{"formula": "Ti4TlIn3Sn4", "sg": "Cm", "xc": "r²SCAN", "unit cell volume (Z = 2) [Å³]": 503.2, "volume per atom [Å³]": 20.97}
{"formula": "HfSrO3", "sg": "Cmcm, orthorhombic", "xc": "GGA-PBE", "unit cell volume (Z = 8) [Å³]": 556.0, "volume per atom [Å³]": 13.90}
{"formula": "PdTb2Ge2", "sg": "C2/m, monoclinic", "xc": "r²SCAN", "unit cell volume (20 atoms) [Å³]": 418.2}
{"formula": "HfSe2", "sg": "Fm-3m, cubic", "xc": "MACE-MPA-0 (machine-learned potential)", "unit cell volume (Z = 4) [Å³]": 281.7}
{"formula": "LiNaKAsS4", "sg": "I-4, tetragonal", "xc": "r²SCAN", "unit cell volume (Z = 2) [Å³]": 382.3}
{"formula": "Ru6Hf2B", "sg": "Fm-3m, cubic", "xc": "SCAN+rVV10", "unit cell volume [Å³]": 502.1, "number of atoms in the cell": 36}
{"formula": "CuInTe2", "sg": "I-42d", "xc": "SevenNet-0 (machine-learned potential)", "unit cell volume (16 atoms) [Å³]": 499.0, "volume per atom [Å³]": 31.19}
{"formula": "Sc2FeTl4Sn2", "sg": "I4/mmm", "xc": "LDA", "remark": "doubtful", "unit cell volume [Å³]": 400.1, "number of formula units Z": 2, "volume per atom [Å³]": 22.23}
{"formula": "AuLuSrSTe2", "sg": "Cmcm, orthorhombic", "xc": "GGA-PBEsol", "unit cell volume (Z = 4) [Å³]": 620.4}
{"formula": "Cd4Te3Se", "sg": "P-43m, cubic", "xc": "bond-order (force field)", "unit cell volume [Å³]": 258.5, "number of atoms in the cell": 8}
{"formula": "PbSnSi2CGe3", "sg": "Pm, monoclinic", "xc": "MACE-MPA-0 (machine-learned potential)", "unit cell volume (Z = 1) [Å³]": 180.4}
{"formula": "Sn4Se3S", "sg": "R3m, rhombohedral", "xc": "HSE", "unit cell volume (hexagonal axes) [Å³]": 681.1, "number of formula units Z": 3}